DFT results

O4Y3 in Pnma
functional: DFT (r2SCAN)
cell volume V: 376.3 Å³
number of atoms in the cell: 28

MnV2 in P-3m1
functional: DFT-PBEsol
cell volume V (6 atoms): 71.11 Å³
volume per atom: 11.85 Å³

PbCl2-type calcium difluoride
functional: PBE+D4
volume of the unit cell (12 atoms): 154.7 Å³

Cl2In2SSb4Se7 in P1
functional: PET-OMAD-S (machine-learned potential)
cell volume V: 388.3 Å³
number of atoms in the cell: 16
volume per atom: 24.27 Å³